Task: estimate the DFT (r2SCAN) result for Zr2Ni3As3 (space group Pnma).
Answer: volume of the conventional unit cell (32 atoms) 491.5 Å³

Task: estimate the DFT (PBE) result for brookite titania (space group Pbca).
Answer: cell volume (Z = 8) 264.1 Å³